DFT results

HSE run on ferroelectric orthorhombic hafnium oxide, Sr_Hf–Ti_Hf (remark: the host may rearrange around Sr_Hf–Ti_Hf(0)) finished: binding energy (positive if they attract) (Sr_Hf(0) + Ti_Hf(0) → Sr_Hf–Ti_Hf(0)) = 0.73 eV
r²SCAN run on InGaZnO4 in P2/m, Mg on Zn's site next to interstitial H, an ordered alloy finished: binding energy (positive if they attract) (Mg_Zn(0) + H_i(+1) → Mg_Zn–H_i(+1)) = 0.00 eV